Task: estimate the r2SCAN result for a (10-11)-oriented surface of Sc10Ge6C [P-31m] (terminated by Ge over Sc and Sc).
Answer: perpendicular relaxation of the outermost germanium atoms away from the slab's central plane -0.43 Å

Task: estimate the r2SCAN result for Th2Cd3Sn3 [Pmmm].
Answer: 6d-projected local density of states at the Fermi level per eV per thorium atom 0.68, 5f-projected local density of states at the Fermi level per eV per thorium atom 0.48, 4d-projected local density of states at the Fermi level per eV per cadmium atom 0.010, 5s-projected local density of states at the Fermi level per eV per tin atom 0.047 and 5p-projected local density of states at the Fermi level per eV per tin atom 0.39

Q: What does PBEsol give for Cu3AsS4 [Pmm2] (remark: doubtful: it relaxed to a cell whose proportions differ from the given one's by over 8%)?
A: The mean density of states in a window of roughly ±0.4 eV centred on EF is 0.497 states/eV per atom and the energy relative to the ordered I-42m structure is 70.15 meV per atom.

Q: What does r2SCAN+U give for Sr3ZnNiO6 [R-3c]?
A: The principal EFG component Vzz at the O site is 10.5 ×10²¹ V/m², the ηQ(O) is 0.41, the O quadrupolar coupling magnitude is 6.50 MHz and the highest NQR transition frequency for O is 1.89 MHz.

Task: estimate the r2SCAN+U+rVV10 result for C2H14Mn2N2O10P2 [P1] (remark: without LO-TO splitting).
Answer: maximum zone-center phonon frequency (no LO-TO splitting) 3542 cm⁻¹

Task: estimate the HSE06 result for free holes in SmH3 (samarium trihydride) [P-3c1].
Answer: thermopower S with 1e+18 carriers/cm³ at 900 K 127 uV/K, thermopower S with 1e+19 carriers/cm³ at 900 K 274 uV/K and thermopower S with 1e+20 carriers/cm³ at 900 K 125 uV/K

Q: What does r2SCAN+rVV10 give for the Bi2Te3(0001)/PbI2(0001) [4H polytype] interface?
A: The work of interfacial separation is 0.22 J m-2, the minimum atom–atom distance between film and substrate is 4.16 Å and the dipole-induced potential shift at the interface is 0.08 eV.

Q: What does r2SCAN with HSE06 band edges give for a vacant cesium site in CsSb(PO4)2 [P-3] (remark: further charges may be stable)?
A: The luminescence band width at room temperature for capture of an electron by the defect with charge 0 is 0.87 eV.